DFT results

intermetallic Fe₃Sn₇ [Im3̄m]
functional: r2SCAN
states at Fermi level with spin-orbit coupling: 0.62 per eV per atom

barium palladium antimonide Ba₂PdSb₂ [C2/m]
functional: r²SCAN+rVV10
states at Fermi level with spin-orbit coupling: 0.52 per eV per atom

intermetallic HfIrGa₅ [P4/mmm]
functional: r2SCAN
states at Fermi level with spin-orbit coupling: 0.33 per eV per atom

intermetallic Sc₆AuGa₅ [Cmmm]
functional: r2SCAN
states at Fermi level with spin-orbit coupling: 0.58 per eV per atom

intermetallic Ba₂PtAu [P2₁/m]
functional: r2SCAN
states at Fermi level with spin-orbit coupling: 0.58 per eV per atom

intermetallic PtCu₄Au₂ [I4/mmm]
functional: r2SCAN
states at Fermi level with spin-orbit coupling: 0.33 per eV per atom

InSbTe₃ [R3m]
functional: r²SCAN+rVV10
states at Fermi level with spin-orbit coupling: 0.01 per eV per atom

intermetallic Mg₆Ir₇Al₁₆ [Fm3̄m]
functional: r2SCAN
states at Fermi level with spin-orbit coupling: 0.34 per eV per atom
cohesive energy with spin-orbit coupling: 4.57 eV/atom